DFT (PBEsol) gives VN in P63mc a unit-cell volume of 41.55 Å³, a number of formula units Z of 2 and a volume per atom of 10.39 Å³. r2SCAN meta-GGA gives Ba2ErBiO6 in C2/m a unit-cell volume of 313.0 Å³, a number of atoms in the cell of 20 and a volume per atom of 15.65 Å³. r²SCAN+rVV10 predicts that CsAuBrCl2 in I4/mmm has a volume of the unit cell (20 atoms) of 614.0 Å³. r2SCAN meta-GGA gives Al3GaGe4O14 in P1 a volume of the conventional unit cell of 255.9 Å³ and a number of atoms in the cell of 22.